First-principles data

orthorhombic MnFeB2 (space group Amm2, no. 38) by r2SCAN → total spin moment 4.43 μB/formula unit
PuB2C2 (space group P4/mbm) by r2SCAN → net magnetisation 0.00 μB per formula unit
trigonal Mo2TeSe3 (space group P3m1, no. 156) by HSE06+D3 → total spin moment 0.00 μB/formula unit
Sc10MgZr5Ru10Ag9 (space group I4) by r2SCAN → magnetic moment 0.00 μB per formula unit